- barium titanium sulfide (Ba3TiS5) [I4/mcm], hole trapped by its own lattice distortion: r²SCAN+rVV10 (remark: no self-trapped carrier was found) trapping energy 0.00 eV
- thallium europium chloride (Tl2EuCl8) [P2/c]: r²SCAN+rVV10 nearest neighbours (Tl–Cl) 2.49 Å, nearest neighbours (Eu–Cl) 2.82 Å
- Ru2ZnSi [Cmcm]: DFT (r2SCAN) volume 13.4 Å³/atom
- lithium lead beryllium oxide (Li2PbBeO4) [I-4]: r²SCAN shifted to the HSE06 gap refractive index at 589 nm (across c) 2.09, refractive index at 589 nm (along c) 2.13
- Y2NbPt3Si4 [P-4m2]: DFT (r2SCAN) net moment 0.00 μB/atom
- Cs2BaSrBr6 [P21/c]: r²SCAN+rVV10 volume 41.9 Å³/atom
- BC2Ta3 [I4/mmm]: DFT (r2SCAN) unscreened plasma energy of free electrons 6.61 eV, least unscreened plasma energy over polarisations 6.42 eV, lowest plasmon 23.43 eV, sunlight absorbed by an opaque piece 44 %, daylight through a 10 nm film 40 %, width of hyperbolic range 0.00 eV
- Be4Hg2Zn2Te5Se3 [Cm]: hybrid DFT (HSE06) computed band gap 1.41 eV